DFT results

formula; space group; system; theory; remark; lowest optical phonon at the zone centre (negative if imaginary) [cm⁻¹]
InSbGeS4; R3m; -; r2SCAN+rVV10; -; -35.44
PtFrF₆; No. 166; (0001) biaxial strain, ε = -1%; HSE03; doubtful: the cell isn't fully relaxed; -354.0
CuPdSbO; No. 129; -; r2SCAN; -; 20.83
Ni2Cd3; P-3m1; on the lattice of Pd2Cd3; HSE03; -; 73.58
Mg₂Hg₂Se₃Te; No. 115; +1.6% biaxial strain parallel to (100), zero out-of-plane strain; PBEsol; doubtful: differences from other cells or methods may come from unequal k-meshes, smearings or other settings; 20.00
Ba3SrTa2O9; P-3m1; +2.4% biaxial strain in the (10-10) plane; HSE06; -; -89.58
WZnSrBaO₆; No. 216; -; HSE06; -; -73.49
VCa₃O₄; No. 13; -; HSE06; -; 176.3